DFT results

AlAgLu (Pnma); r²SCAN; total magnetic moment per formula unit 0.00 μB